First-principles data

Task: estimate the HSE06 result for hexagonal Ti$_2$Al (space group P6$_3$/mmc).
Answer: unit cell volume 97.90 Å³ and number of formula units Z 2

Q: What does PBEsol give for monoclinic In$_3$GaN$_2$As$_2$ (space group Cm)?
A: The unit cell volume (16 atoms) is 314.6 Å³.

Task: estimate the LDA result for rhombohedral NiO (space group R$\bar{3}$m).
Answer: unit cell volume (hexagonal axes, 6 atoms) 50.37 Å³

Task: estimate the MACE-MPA-0 (machine-learned potential) result for tetragonal Nb$_4$VN$_5$ (space group I4/mmm).
Answer: unit cell volume 212.2 Å³ and number of formula units Z 2

Q: What does PBE give for monoclinic NaInSnS$_4$ (space group P2/m)?
A: The unit cell volume (7 atoms) is 172.1 Å³.

Q: What does r2SCAN give for cubic NaLi$_7$ (space group Im$\bar{3}$m)?
A: The unit cell volume (16 atoms) is 371.1 Å³ and the volume per atom is 23.19 Å³.

Q: What does rVV10 give for hexagonal Na$_3$Sr$_3$AsSb$_2$ (space group P$\bar{6}$2m)?
A: The unit cell volume is 276.8 Å³ and the number of atoms in the cell is 9.

Task: estimate the r2SCAN result for rhombohedral NaBe$_6$Al$_4$SbO$_{15}$ (space group R3m).
Answer: unit cell volume (hexagonal axes, 81 atoms) 703.9 Å³ and volume per atom 8.690 Å³

Task: estimate the EAM (force field) result for tetragonal Fe$_2$PtPd (space group P4/mmm).
Answer: unit cell volume 51.94 Å³ and number of atoms in the cell 4

Q: What does r2SCAN give for monoclinic RbInS$_2$ (space group C2/c)?
A: The unit cell volume is 1940 Å³, the number of formula units Z is 16 and the volume per atom is 30.31 Å³.

Task: estimate the PET-OMat-S+D3(BJ) (machine-learned potential) result for hexagonal BeO (space group P6$_3$/m).
Answer: unit cell volume (12 atoms) 97.83 Å³

Task: estimate the r²SCAN+rVV10 result for Rb3La3PaS8 (space group R-3m).
Answer: unit cell volume (hexagonal axes, 45 atoms) 1436 Å³